GGA-PBE predicts that a Ni dopant on a Co site in CsCl-type CoSi (1 in 16) has a lattice constant a of 2.787 Å, a mean distance from the doped site to its 8 nearest neighbours of 2.415 Å and a change in volume per atom of 0.229 %.